First-principles data

We ran DFT (r2SCAN) on NiZnAs [F-43m] and found that its formation energy is -0.26 eV/atom.

When CaAuIn [No. 189] is calculated with DFT (r2SCAN), the formation energy is -0.76 eV/atom.